DFT results

Q: What does HSE06 give for RuCo2NiAl2 [P3m1] (remark: another spin order may be lower)?
A: The net magnetic moment is 3.10 μB per formula unit.

Task: estimate the r2SCAN result for Rb2BrCl5 [P21/m].
Answer: total spin moment 0.00 μB/formula unit